First-principles data

ThTa2O7 (C2/m, #12); r2SCAN meta-GGA; ratio of bulk to shear moduli (K/G) 3.24; vl 5.32 km s⁻¹; shear wave velocity 2.49 km s⁻¹; Debye-averaged speed of sound 2.80 km s⁻¹; ΘD 359 K; lower limit of lattice thermal conductivity 1.1 W/(m K)
MnPd4Al (Cmmm, #65); r2SCAN meta-GGA (remark: metallic, and in good metals electrons carry most of the heat); ratio of bulk to shear moduli (K/G) 3.01; vl 4.92 km s⁻¹; shear wave velocity 2.36 km s⁻¹; Debye-averaged speed of sound 2.65 km s⁻¹; ΘD 323 K; lower limit of lattice thermal conductivity 0.90 W/(m K)
BaZnMnF6 (P312, #149); r2SCAN+U; ratio of bulk to shear moduli (K/G) 3.17; vl 4.57 km s⁻¹; shear wave velocity 2.16 km s⁻¹; Debye-averaged speed of sound 2.43 km s⁻¹; ΘD 286 K; lower limit of lattice thermal conductivity 0.78 W/(m K)
Sr2MgIr4Ga3 (P-4m2, #115); r2SCAN meta-GGA (remark: metallic, and in good metals electrons carry most of the heat); ratio of bulk to shear moduli (K/G) 2.72; vl 4.10 km s⁻¹; shear wave velocity 2.04 km s⁻¹; Debye-averaged speed of sound 2.29 km s⁻¹; ΘD 254 K; lower limit of lattice thermal conductivity 0.63 W/(m K)
HfTi4Rh (C2/m); r2SCAN meta-GGA (remark: metallic, and in good metals electrons carry most of the heat); ratio of bulk to shear moduli (K/G) 2.08; vl 5.34 km s⁻¹; shear wave velocity 2.89 km s⁻¹; Debye-averaged speed of sound 3.23 km s⁻¹; ΘD 373 K; lower limit of lattice thermal conductivity 0.93 W/(m K)
AgGaSeS (I212121, #24); r2SCAN meta-GGA; ratio of bulk to shear moduli (K/G) 3.62; vl 4.00 km s⁻¹; shear wave velocity 1.80 km s⁻¹; Debye-averaged speed of sound 2.03 km s⁻¹; ΘD 212 K; lower limit of lattice thermal conductivity 0.52 W/(m K)
La2ScPd4Si3 (P-4m2, #115); r2SCAN meta-GGA (remark: metallic, and in good metals electrons carry most of the heat); ratio of bulk to shear moduli (K/G) 3.47; vl 4.71 km s⁻¹; shear wave velocity 2.15 km s⁻¹; Debye-averaged speed of sound 2.42 km s⁻¹; ΘD 269 K; lower limit of lattice thermal conductivity 0.70 W/(m K)
Cd3Zn2TeSe4 (Imm2, #44); r2SCAN+rVV10; ratio of bulk to shear moduli (K/G) 2.90; vl 3.76 km s⁻¹; shear wave velocity 1.83 km s⁻¹; Debye-averaged speed of sound 2.05 km s⁻¹; ΘD 204 K; lower limit of lattice thermal conductivity 0.46 W/(m K)
FePt2Zn (Pmmm); r2SCAN meta-GGA (remark: metallic, and in good metals electrons carry most of the heat); ratio of bulk to shear moduli (K/G) 2.47; vl 4.61 km s⁻¹; shear wave velocity 2.36 km s⁻¹; Debye-averaged speed of sound 2.65 km s⁻¹; ΘD 326 K; lower limit of lattice thermal conductivity 0.89 W/(m K)
RbV2Br6 (C2/m, #12); r2SCAN+U+rVV10; ratio of bulk to shear moduli (K/G) 2.26; vl 2.83 km s⁻¹; shear wave velocity 1.49 km s⁻¹; Debye-averaged speed of sound 1.67 km s⁻¹; ΘD 156 K; lower limit of lattice thermal conductivity 0.32 W/(m K)
V3Ru4Ga (Pmmm); r2SCAN meta-GGA (remark: metallic, and in good metals electrons carry most of the heat); ratio of bulk to shear moduli (K/G) 2.20; vl 6.43 km s⁻¹; shear wave velocity 3.42 km s⁻¹; Debye-averaged speed of sound 3.82 km s⁻¹; ΘD 480 K; lower limit of lattice thermal conductivity 1.3 W/(m K)
Sc5NbRu6 (Immm, #71); r2SCAN meta-GGA (remark: metallic, and in good metals electrons carry most of the heat); ratio of bulk to shear moduli (K/G) 2.25; vl 5.81 km s⁻¹; shear wave velocity 3.07 km s⁻¹; Debye-averaged speed of sound 3.43 km s⁻¹; ΘD 404 K; lower limit of lattice thermal conductivity 1.0 W/(m K)
TlMgScCl6 (P-31c); r2SCAN+rVV10; ratio of bulk to shear moduli (K/G) 2.50; vl 3.28 km s⁻¹; shear wave velocity 1.67 km s⁻¹; Debye-averaged speed of sound 1.88 km s⁻¹; ΘD 184 K; lower limit of lattice thermal conductivity 0.40 W/(m K)
Hf2TiFe3 (P4/mmm); r2SCAN meta-GGA (remark: metallic, and in good metals electrons carry most of the heat); ratio of bulk to shear moduli (K/G) 1.72; vl 4.98 km s⁻¹; shear wave velocity 2.85 km s⁻¹; Debye-averaged speed of sound 3.17 km s⁻¹; ΘD 387 K; lower limit of lattice thermal conductivity 1.0 W/(m K)
Sc3BBi (Pm-3m); r2SCAN meta-GGA (remark: metallic, and in good metals electrons carry most of the heat); ratio of bulk to shear moduli (K/G) 1.23; vl 5.46 km s⁻¹; shear wave velocity 3.41 km s⁻¹; Debye-averaged speed of sound 3.76 km s⁻¹; ΘD 409 K; lower limit of lattice thermal conductivity 0.91 W/(m K)
HfCuAu (P4/mmm); r2SCAN meta-GGA (remark: metallic, and in good metals electrons carry most of the heat); ratio of bulk to shear moduli (K/G) 4.08; vl 3.81 km s⁻¹; shear wave velocity 1.64 km s⁻¹; Debye-averaged speed of sound 1.85 km s⁻¹; ΘD 216 K; lower limit of lattice thermal conductivity 0.60 W/(m K)